Q: What does r2SCAN+rVV10 give for NbOI₂Cl (C2)?
A: The unit-cell volume is 579.6 Å³ and the number of atoms in the cell is 20.

Q: What does r2SCAN+rVV10 give for Ca₂SBr₂ (R3̄m)?
A: The unit cell volume (hexagonal axes, 15 atoms) is 420.8 Å³ and the volume per atom is 28.05 Å³.

Task: estimate the PBE0 result for Al4SiC4 (P63mc).
Answer: unit cell volume 200.6 Å³ and number of atoms in the cell 18

Q: What does r2SCAN+SOC give for Ta4Mo3 (P6/mmm)?
A: The cell volume (Z = 1) is 121.9 Å³ and the volume per atom is 17.41 Å³.

Task: estimate the r2SCAN meta-GGA result for Mn₃CdN (Pm3̄m).
Answer: cell volume 66.45 Å³, number of atoms in the cell 5 and volume per atom 13.29 Å³

Task: estimate the r2SCAN+rVV10 result for FeNb₃Se₁₀ (Pm).
Answer: cell volume V 309.0 Å³ and number of formula units Z 1

Q: What does GGA-PBEsol give for NaCl (sodium chloride) (P6₃/mmc)?
A: The volume of the conventional unit cell is 107.9 Å³ and the number of atoms in the cell is 4.

Q: What does r2SCANh give for AgTaO₃ (silver tantalate) (R3̄c)?
A: The volume of the unit cell (hexagonal axes) is 361.8 Å³, the number of formula units Z is 6 and the volume per atom is 12.06 Å³.

Task: estimate the optB86b-vdW result for In₂TeSeCl₂ (Cm).
Answer: unit cell volume 372.1 Å³ and number of formula units Z 2

Task: estimate the GGA-PBE result for CsCdClI₂ (Pmmm).
Answer: volume of the conventional unit cell (Z = 1) 195.4 Å³

Task: estimate the r2SCAN meta-GGA result for AgCu₃ (Imma).
Answer: unit cell volume 207.1 Å³, number of atoms in the cell 16 and volume per atom 12.94 Å³

Q: What does HSE06 hybrid DFT give for PrTeI (Pmmn)?
A: The volume of the conventional unit cell is 287.6 Å³ and the number of atoms in the cell is 6.

Task: estimate the PBE+U result for Rb₂TaVO₆ (C2/m).
Answer: cell volume (40 atoms) 650.4 Å³ and volume per atom 16.26 Å³

Q: What does r2SCAN meta-GGA give for NiSc₈In₂₂TcS₄₈ (R3)?
A: The conventional cell volume (hexagonal axes) is 5215 Å³, the number of formula units Z is 3 and the volume per atom is 21.73 Å³.

Q: What does r2SCAN meta-GGA give for LaSn (Cmcm)?
A: The volume of the conventional unit cell is 258.3 Å³ and the number of atoms in the cell is 8.

Q: What does r2SCAN+D4+SOC give for Zn₃Cd₃SeTe₅ (P3m1)?
A: The unit-cell volume (Z = 1) is 365.3 Å³ and the volume per atom is 30.44 Å³.

Q: What does DFT-LDA give for Hg₃MgSSe₃ (Pm)?
A: The unit-cell volume is 212.6 Å³ and the number of formula units Z is 1.

Q: What does r2SCAN meta-GGA give for Sr₄In (Pbcm)?
A: The unit cell volume (Z = 4) is 962.4 Å³.

Task: estimate the PET-OMat-S (machine-learned potential) result for Fe3Co2Pd (P4/mmm).
Answer: conventional cell volume (6 atoms) 73.67 Å³ and volume per atom 12.28 Å³

Q: What does r2SCAN meta-GGA give for CaCdMn₂Bi₄ (Pmm2)?
A: The volume of the unit cell is 222.4 Å³, the number of formula units Z is 1 and the volume per atom is 27.80 Å³.

Task: estimate the HSE06 hybrid DFT result for Ta₁₀NbV (C2/m).
Answer: conventional cell volume 425.5 Å³ and number of atoms in the cell 24

Q: What does PET-OMat-S (machine-learned potential) give for BaCrO4 (I41/amd)?
A: The cell volume V is 442.1 Å³ and the number of formula units Z is 4.

Q: What does PET-OMat-S (machine-learned potential) give for VNi₃ (P6₃/mmc)?
A: The cell volume V is 89.11 Å³, the number of atoms in the cell is 8 and the volume per atom is 11.14 Å³.

Q: What does r2SCAN meta-GGA give for LiBaPb₃B₃N₆ (R3̄m)?
A: The conventional cell volume (hexagonal axes) is 652.2 Å³ and the number of atoms in the cell is 42.

Q: What does mBEEF give for alpha-germanium telluride?
A: The volume of the conventional unit cell (hexagonal axes, 6 atoms) is 160.5 Å³.

Q: What does GGA-PBEsol give for LuInSe₂ (R3m)?
A: The volume of the conventional unit cell (hexagonal axes, Z = 3) is 315.3 Å³.

Q: What does r2SCAN meta-GGA give for Ti2TaC2 (P63/mmc)?
A: The volume of the conventional unit cell (Z = 2) is 123.7 Å³.

Task: estimate the CHGNet 0.3.0 (machine-learned potential) result for InGaAsSb (R3m) (remark: doubtful: it relaxed to a cell whose proportions differ from the given one's by over 8%).
Answer: cell volume (hexagonal axes) 351.3 Å³ and number of atoms in the cell 12

Task: estimate the MACE-MPA-0 (machine-learned potential) result for NbSn₃S₆Se₂ (Cm).
Answer: cell volume V 588.8 Å³ and number of formula units Z 2

Task: estimate the GGA-PBEsol result for InAl₃P₃As (Pmm2).
Answer: unit-cell volume (8 atoms) 177.4 Å³ and volume per atom 22.18 Å³

Task: estimate the r2SCAN+rVV10 result for Sr₁₄Ge₁₁N₆ (Pmmn).
Answer: unit-cell volume 1502 Å³ and number of atoms in the cell 62

Task: estimate the optB88-vdW result for Ga₂BiCl (P6̄m2).
Answer: unit cell volume 243.2 Å³, number of formula units Z 2 and volume per atom 30.40 Å³